First-principles data

We ran r²SCAN on LaCoGe3 (Cmmm) and found that its shortest Co–Ge bond length is 2.35 angstrom and its shortest La–Ge bond length is 3.15 angstrom. We ran r2SCAN+U on Mn2UNpO8 (Cmmm) and found that its shortest Np–O bond length is 1.94 angstrom, its shortest U–O bond length is 1.95 angstrom and its shortest Mn–O bond length is 2.07 angstrom.